Calculated properties

PtTeIBr [P21/m] | r²SCAN+rVV10 shifted to the HSE06 gap | refractive index n (λ → ∞): 4.20 | clamped-ion dielectric permittivity ε(∞): 17.6 | 589 nm refractive index: 5.21 | static electronic birefringence: 1.138 | double refraction for 589 nm light: 1.116 | absorption threshold for vertical transitions at α = 1 μm⁻¹: 1.10 eV
NaCu$_2$(SeO$_4$)$_2$(OH)$_2$ [C2/m, No. 12] | r²SCAN shifted to the HSE06 gap | refractive index n (λ → ∞): 2.00 | clamped-ion dielectric permittivity ε(∞): 4.01 | 589 nm refractive index: 2.35 | static electronic birefringence: 0.348 | double refraction for 589 nm light: 0.882 | absorption threshold for vertical transitions at α = 1 μm⁻¹: 2.17 eV
Pt(IO3)4 [P-1] | r²SCAN+rVV10 shifted to the HSE06 gap | refractive index n (λ → ∞): 2.22 | clamped-ion dielectric permittivity ε(∞): 4.95 | 589 nm refractive index: 2.32 | static electronic birefringence: 0.179 | double refraction for 589 nm light: 0.197 | V$_d$: 18
BaTcF6 [R-3] | r²SCAN shifted to the HSE06 gap | refractive index n (λ → ∞): 1.62 | clamped-ion dielectric permittivity ε(∞): 2.63 | 589 nm refractive index: 1.64 | static electronic birefringence: 0.040 | double refraction for 589 nm light: 0.041 | V$_d$: 61
C22H18N4O2S2 [P-1] | r²SCAN+rVV10 shifted to the HSE06 gap | refractive index n (λ → ∞): 1.90 | clamped-ion dielectric permittivity ε(∞): 3.59 | 589 nm refractive index: 1.98 | static electronic birefringence: 0.438 | double refraction for 589 nm light: 0.533 | V$_d$: 11
BaSr$_3$Co$_4$O$_{12}$ [P1, No. 1] | r²SCAN+U shifted to the HSE06 gap | refractive index n (λ → ∞): 2.33 | clamped-ion dielectric permittivity ε(∞): 5.42 | 589 nm refractive index: 2.50 | static electronic birefringence: 0.312 | double refraction for 589 nm light: 0.380 | V$_d$: 9.1
C$_{10}$H$_8$Cl$_2$MnN$_2$ [Pban, No. 50] | r²SCAN+rVV10 shifted to the HSE06 gap | refractive index n (λ → ∞): 1.81 | clamped-ion dielectric permittivity ε(∞): 3.28 | 589 nm refractive index: 1.86 | static electronic birefringence: 0.326 | double refraction for 589 nm light: 0.367 | V$_d$: 25
K$_2$NaPO$_4$ [I-4, No. 82] | r²SCAN shifted to the HSE06 gap | refractive index n (λ → ∞): 1.53 | clamped-ion dielectric permittivity ε(∞): 2.33 | 589 nm refractive index: 1.54 | static electronic birefringence: 0.001 | double refraction for 589 nm light: 0.001 | V$_d$: 70
ordered K$_{0.8}$Na$_{0.2}$I [R-3m, No. 166] | r²SCAN+rVV10 shifted to the HSE06 gap | refractive index n (λ → ∞): 1.75 | clamped-ion dielectric permittivity ε(∞): 3.06 | 589 nm refractive index: 1.79 | static electronic birefringence: 0.002 | double refraction for 589 nm light: 0.002 | V$_d$: 27
SrPtSeO6 [P312] | r²SCAN shifted to the HSE06 gap | refractive index n (λ → ∞): 2.06 | clamped-ion dielectric permittivity ε(∞): 4.25 | 589 nm refractive index: 2.12 | static electronic birefringence: 0.205 | double refraction for 589 nm light: 0.238 | V$_d$: 24
Cs$_6$MgBr$_8$ [Fm-3m, No. 225] | r²SCAN+rVV10 shifted to the HSE06 gap | refractive index n (λ → ∞): 1.60 | clamped-ion dielectric permittivity ε(∞): 2.57 | 589 nm refractive index: 1.63 | V$_d$: 37 | absorption threshold for vertical transitions at α = 1 μm⁻¹: 5.00 eV | calculated E$_{onset}$ − E$_g$: 0.12 eV
RbCeZnS3 [Cmcm] | r²SCAN+rVV10 shifted to the HSE06 gap | refractive index n (λ → ∞): 2.01 | clamped-ion dielectric permittivity ε(∞): 4.03 | 589 nm refractive index: 2.06 | static electronic birefringence: 0.105 | double refraction for 589 nm light: 0.119 | V$_d$: 28
RbInSnF$_6$ [P312, No. 149] | r²SCAN shifted to the HSE06 gap | refractive index n (λ → ∞): 1.55 | clamped-ion dielectric permittivity ε(∞): 2.39 | 589 nm refractive index: 1.57 | static electronic birefringence: 0.042 | double refraction for 589 nm light: 0.044 | V$_d$: 26
Ca$_2$AgIrO$_6$ [P1, No. 1] | r²SCAN shifted to the HSE06 gap | refractive index n (λ → ∞): 3.12 | clamped-ion dielectric permittivity ε(∞): 9.73 | 589 nm refractive index: 3.29 | static electronic birefringence: 0.733 | double refraction for 589 nm light: 1.002 | absorption threshold for vertical transitions at α = 1 μm⁻¹: 1.49 eV
CsTl2BrF2 [P21/m] | r²SCAN+rVV10 shifted to the HSE06 gap | refractive index n (λ → ∞): 1.92 | clamped-ion dielectric permittivity ε(∞): 3.70 | 589 nm refractive index: 2.00 | static electronic birefringence: 0.072 | double refraction for 589 nm light: 0.090 | V$_d$: 18
GaSnSbO$_6$ [P-31c, No. 163] | r²SCAN shifted to the HSE06 gap | refractive index n (λ → ∞): 1.96 | clamped-ion dielectric permittivity ε(∞): 3.86 | 589 nm refractive index: 2.01 | static electronic birefringence: 0.054 | double refraction for 589 nm light: 0.046 | V$_d$: 27